First-principles data

stannite-type Cu2ZnSiTe4, temperature: 300, doping: 20 by a constant relaxation time in r2SCAN with spin-orbit coupling → n-type Seebeck coefficient S (CRTA, n = 10²⁰ cm⁻³, T = 300 K) -63 uV/K, p-type Seebeck coefficient S (CRTA, p = 10²⁰ cm⁻³, T = 300 K) 93 uV/K